DFT results

formula & symmetry & system & functional & surface electron affinity [eV] \\
\hline
monoclinic In6P5As(100) slab & C2, no. 5 & thickness t = 18.8 Å & r²SCAN+D3(BJ)-ATM & 4.12 \\